Task: estimate the HSE06 result for Ni on Be's site in BaBe2Si2O7 (Pmn21).
Answer: transition level above valence band (+1/0) 1.67 eV, transition level below conduction band (+1/0) 5.97 eV, transition level above valence band (0/-1) 5.14 eV, transition level below conduction band (0/-1) 2.50 eV, transition level above valence band (-1/-2) 6.34 eV and transition level below conduction band (-1/-2) 1.30 eV

Task: estimate the r2SCAN result for CaCu5-type Pt<sub>5</sub>Sr.
Answer: vibrational free energy (50 K) 21 meV/atom, vibrational free energy (100 K) 14 meV/atom, vibrational free energy (200 K) -12 meV/atom, vibrational free energy (298 K) -50 meV/atom, vibrational free energy (600 K) -212 meV/atom and vibrational free energy (1000 K) -486 meV/atom

Q: What does evGW0@r2SCAN give for ZnMgC<sub>2</sub>N<sub>4</sub> (#10)?
A: The calculated band gap is 4.41 eV.

Task: estimate the r2SCAN result for Al<sub>3</sub>Zn<sub>2</sub>Ba (#191).
Answer: resistivity times mean free path along worst axis 12.7 ×10⁻¹⁶ Ω m²

Task: estimate the rVV10 result for C2P2O6S2 (C2/c) (at 6 GPa).
Answer: volume 12.7 Å³/atom

Q: What does r2SCAN+rVV10 give for Fe(110) on ZrO2(001) (tetragonal zirconia structure)?
A: The spacing is 1.51 Å.

Task: estimate the r2SCAN result for Sc2Ni12P7 (P-6).
Answer: formation energy -0.80 eV/atom

Task: estimate the r2SCAN result for AlIn<sub>5</sub>As<sub>3</sub>Sb<sub>3</sub> (#156) (remark: without LO-TO splitting).
Answer: highest zone-center phonon frequency 349 cm-1

Task: estimate the LDA result for Ge<sub>7</sub>Si (#8).
Answer: formation energy 0.01 eV/atom

Task: estimate the r2SCAN with HSE06's shift result for amorphous As16Ge15Te69 (remark: a learned potential made the glass).
Answer: refractive index at 1550 nm 4.305

Q: What does HSE06+SOC give for electrons in Hf2TiO6 (P42/mnm)?
A: The highest power factor over relaxation time (300 K) is 35 ×10¹⁰ W/(m K² s), the highest power factor over relaxation time (600 K) is 43 ×10¹⁰ W/(m K² s) and the highest power factor over relaxation time (900 K) is 39 ×10¹⁰ W/(m K² s).

Task: estimate the r2SCAN result for PdFeY<sub>4</sub> (#15).
Answer: nearest neighbours (Y–Fe) 2.84 Å and nearest neighbours (Y–Pd) 2.91 Å

Task: estimate the r2SCAN result for Ga<sub>3</sub>Y<sub>2</sub>Si<sub>2</sub> (#12).
Answer: nearest neighbours (Si–Si) 2.33 Å, nearest neighbours (Ga–Si) 2.60 Å and nearest neighbours (Y–Si) 2.91 Å

Task: estimate the r2SCAN result for Sc<sub>4</sub>NaF<sub>12</sub> (#139).
Answer: resistivity times mean free path along worst axis 235 ×10⁻¹⁶ Ω m² and spin polarisation of current 100 %

Q: What does a learned potential, on a structure that the potential relaxed and DFT didn't give for Mg<sub>2</sub>HBO<sub>4</sub> (#4)?
A: The volume by a learned potential, on a structure that it relaxed and DFT didn't is 12.47 Å³ per atom, the formation energy by a learned potential, on a structure that it relaxed and DFT didn't is -2.632 eV per atom and the energy above rivals by a learned potential, on a structure that it relaxed and DFT didn't is 65 meV per atom.

Q: What does r2SCAN give for the (310) PtBeBr<sub>6</sub> surface (#72)?
A: The surface energy is 0.03 J/m2.

Q: What does LDA give for the (010) Bi<sub>2</sub>AuPtBa surface (#11) (9.8 Å thin film)?
A: The work function is 3.60 eV.

Task: estimate the r2SCAN result for AlRuMo<sub>2</sub> (#71).
Answer: mean interband ε2 from 800 to 2500 nm 22

Task: estimate the r2SCAN+rVV10 with HSE06 band edges result for a HfSSe/WSi<sub>2</sub>N<sub>4</sub> van der Waals heterostructure (remark: this method failed a lab check: barrier for holes).
Answer: hole barrier from the lower sheet into the upper 0.528 eV

Q: What does r2SCAN give for MgAu2ZnAl (P3m1)?
A: The reflectance (450 nm) is 58 %, the reflectance (550 nm) is 54 %, the reflectance (633 nm) is 50 % and the reflectance (650 nm) is 49 %.

Task: estimate the r2SCAN result for Zn<sub>2</sub>RaP<sub>2</sub> (#139).
Answer: field gradient Vzz (Ra) -8.23 ×10²¹ V/m², field gradient's asymmetry (Ra) 0.00, field gradient Vzz (Zn) -0.21 ×10²¹ V/m², field gradient's asymmetry (Zn) 0.00, quadrupole coupling size (Zn) 0.609 MHz and highest NQR line (Zn) 0.183 MHz

Q: What does r2SCAN give for Ni<sub>8</sub>HfMg<sub>3</sub> (#160)?
A: The states at the Fermi level per eV per atom of its element (Hf 5d) is 0.39 and the states at the Fermi level per eV per atom of its element (Ni 3d) is 0.90.

Q: What does a photovoltaic cell's simulation (drift-diffusion, with HSE06's gap and AMSET on r2SCAN's bands) give for Tl<sub>2</sub>TeS<sub>3</sub> (#62)?
A: The cell efficiency under the laser at 520 nm is 40.5 %, the fill factor under the laser at 520 nm is 85 %, the short-circuit current per watt under the laser at 520 nm is 405 mA/W and the open-circuit voltage under the laser at 520 nm is 1.18 V.

Task: estimate the r2SCAN+rVV10 result for Sn<sub>3</sub>MgTe<sub>4</sub> (#123).
Answer: formation energy -0.44 eV/atom

Task: estimate the r2SCAN with HSE06 band edges result for the point defect P<sub>B</sub> in zinc-blende BP (#216) (in the growth limit that most favours this defect) (remark: further charges may be stable).
Answer: formation energy with Fermi level at valence band top (charge +2) 0.48 eV, formation energy with Fermi level at valence band top (charge +1) 1.58 eV and formation energy with Fermi level at valence band top (charge 0) 3.46 eV

Q: What does r2SCAN give for Al<sub>4</sub>Re<sub>4</sub>W (#139)?
A: The shear modulus is 151 GPa and the Young's modulus is 376 GPa.

Task: estimate the WC result for the (110) GeSi<sub>2</sub> surface (#141) (6.9 Å layer with hydrogen surface passivation).
Answer: surface electron affinity 3.53 eV

Task: estimate the r2SCAN+U+rVV10 result for RbNaCo2Cl8 (No. 1).
Answer: energy above hull 84 meV/atom and density 2.69 g/cm³

Q: What does r2SCAN+rVV10 with HSE06 band edges give for the point defect Cd<sub>In</sub> in In<sub>4</sub>CdAs<sub>4</sub>Se (#160) (3a position (0, 0, 0.6), optimal growth conditions for forming this defect)?
A: The formation energy with Fermi level in mid gap is 0.25 eV.

Task: estimate the GW (G0W0 from PBEsol) result for RuO<sub>4</sub> (#15).
Answer: calculated band gap 4.76 eV

Task: estimate the r2SCAN result for a neutral O vacancy in ZrMo2O8 (Pmn21) (site 2a at 0 0.72 0.79, O-rich).
Answer: unrelaxed formation energy 5.09 eV and change of net moment 2 μB

Task: estimate the SG4 result for the point defect Si<sub>Ga</sub> in SnGaMg<sub>5</sub> (#123) (1 out of 8).
Answer: substitution energy 0.13 eV